Pb2TiNbO6 [P4/mmm], +2% biaxial strain in the (001) plane by PBEsol+DMFT -> theoretical E_gap 0.00 eV
Cu2P2O7 [P-1] by r2SCAN+rVV10 -> magnetic moment per atom 0.00 μB per atom